KIr(HF2)F4 (P1) was studied in r²SCAN, where its energy above hull (E_hull) equals 27 meV per atom, its cohesive energy equals 3.75 eV atom⁻¹, its ρ equals 4.47 g/cm^3, its ΔHf (incl. SOC) equals -2.036 eV atom⁻¹ and its atomization energy per atom with SOC equals 3.69 eV atom⁻¹.
Within r2SCAN+rVV10, FrCuBr3 (I4/mmm) is found to have an energy above hull (E_hull) of 0.0 meV per atom, a ρ of 5.75 g/cm^3 and a ΔHf (incl. SOC) of -1.088 eV atom⁻¹.
Cs2Hg2Te2S (C2/m) was studied in r2SCAN+rVV10, where its energy above hull (E_hull) equals 21 meV per atom, its cohesive energy equals 2.35 eV atom⁻¹, its ρ equals 6.10 g/cm^3 and its ΔHf (incl. SOC) equals -0.770 eV atom⁻¹.
Measurements on GaSb (F-43m) find a cohesive energy of 139 kcal/mol (four-coordinate structure) and a density of 5.613 g/cm³ (300 K). Measurements on GaSb (zincblende, F-43m) find a formation enthalpy of -43.9 kJ/mol (300 K). Within r2SCAN+rVV10, GaSb (R-3m) is found to have an energy above hull (E_hull) of 84 meV per atom, a cohesive energy of 3.04 eV atom⁻¹, a ρ of 5.55 g/cm^3 and a ΔHf (incl. SOC) of -0.122 eV atom⁻¹.
BiAuSnTe3 (P21/m) was studied in r2SCAN+rVV10, where its energy above hull (E_hull) equals 89 meV per atom, its cohesive energy equals 3.03 eV atom⁻¹, its ρ equals 8.16 g/cm^3 and its ΔHf (incl. SOC) equals -0.095 eV atom⁻¹.
Within r2SCAN+U, MnFe3Nb8O24 (P1) is found to have an energy above hull (E_hull) of 0.0 meV per atom and a ρ of 5.36 g/cm^3.
Within r2SCAN+rVV10, AlCl4 (P-1) is found to have an energy above hull (E_hull) of 58 meV per atom, a cohesive energy of 3.27 eV atom⁻¹ and a ρ of 2.10 g/cm^3.
Within r²SCAN, Pm3Sm5N8 (R-3m) (remark: 4f levels left out) is found to have an energy above hull (E_hull) of 1 meV per atom and a ρ of 8.26 g/cm^3.
CaMn2ZrO6 (R3) was studied in r2SCAN+U, where its energy above hull (E_hull) equals 74 meV per atom and its ρ equals 4.82 g/cm^3.
Within r2SCAN+rVV10, C11H12O7S (P21/m) is found to have an energy above hull (E_hull) of 168 meV per atom, a cohesive energy of 4.90 eV atom⁻¹ and a ρ of 1.63 g/cm^3.
Within r²SCAN, Ac2(CN2)S2 (C2/m) is found to have an energy above hull (E_hull) of 0.0 meV per atom, a cohesive energy of 6.04 eV atom⁻¹, a ρ of 5.94 g/cm^3 and a ΔHf (incl. SOC) of -1.724 eV atom⁻¹.
BaSiAs2 (I-42d) was studied in r2SCAN+rVV10, where its energy above hull (E_hull) equals 23 meV per atom, its cohesive energy equals 4.09 eV atom⁻¹ and its ρ equals 4.90 g/cm^3.